Calculated properties

At the r²SCAN+rVV10 shifted to the HSE06 gap level, GaPSe4 in P2_1/c shows a n (λ = 589 nm, E at 61° to a) of 2.65, a refractive index n along [010] at λ = 589 nm of 2.72 and a refractive index (589 nm, 21° from c) of 2.81. According to r²SCAN+U shifted to the HSE06 gap, alpha-Co2P2O7 in P2_1/c has a refractive index at 589 nm approximately along c* of 1.70, a n (λ = 589 nm, E at 5° to a) of 1.73 and a refractive index n along [010] at λ = 589 nm of 1.76. At the r²SCAN+rVV10 shifted to the HSE06 gap level, BeBrF in P2_1/c shows a refractive index n along [010] at λ = 589 nm of 1.57, a n(589 nm) for E ⊥ bc of 1.63 and an index of refraction along c at a wavelength of 589 nm of 1.74. According to r²SCAN+rVV10 shifted to the HSE06 gap, Sb4(P2Se6)3 in P21/c has a refractive index (589 nm, 8° from c) of 3.38, a refractive index n along [010] at λ = 589 nm of 3.72 and a refractive index at 589 nm nearly normal to the bc plane of 3.74. According to r²SCAN+rVV10 shifted to the HSE06 gap, C10H8Cl4N2Zn in P-1 has a refractive index at 589 nm for light polarized at 26° to b of 1.67, a refractive index (589 nm, 34° from c) of 1.78 and a n (λ = 589 nm, E at 19° to a) of 1.98. At the r²SCAN+rVV10 shifted to the HSE06 gap level, TlCsGeS3 in P-1 shows a n (λ = 589 nm, E at 4° to a) of 2.29, a refractive index at 589 nm for light polarized at 34° to b of 2.37 and a refractive index (589 nm, 28° from c) of 2.52. According to r²SCAN+U shifted to the HSE06 gap, Cr5NiO9 in P-3 has a real part of the refractive index at 589 nm with the electric field perpendicular to c of 2.71 and an index of refraction along c at a wavelength of 589 nm of 2.58. At the r²SCAN+rVV10 shifted to the HSE06 gap level, FrSeH in I4/m shows a real part of the refractive index at 589 nm with the electric field perpendicular to c of 2.07 and an index of refraction along c at a wavelength of 589 nm of 1.98.